Simulation summary

compound; symmetry; case; functional; 3D migration barrier [eV]
Y2VO5; C2/c; Y migration by the vacancy mechanism, charge: 3, path: the easiest that leads in all three directions; r2SCAN+U on a learned potential's paths; 2.49